Calculated properties

We ran r2SCAN on Ta5Ge3B in P63/mcm, hexagonal (remark: metallic, and in good metals electrons carry most of the heat) and found that its ratio of bulk modulus to shear modulus is 1.77, its longitudinal speed of sound is 5.26 km/s, its transverse acoustic velocity is 2.98 km/s, its Debye velocity is 3.32 km/s, its θ_Debye is 399 K and its minimum lattice contribution to the thermal conductivity is 1.0 W/(m·K). When Sr2PdSi2 in C2/m, monoclinic is calculated with r2SCAN (remark: metallic, and in good metals electrons carry most of the heat), the ratio of bulk modulus to shear modulus is 2.07, the longitudinal speed of sound is 4.45 km/s, the transverse acoustic velocity is 2.41 km/s, the Debye velocity is 2.69 km/s, the θ_Debye is 274 K and the minimum lattice contribution to the thermal conductivity is 0.60 W/(m·K).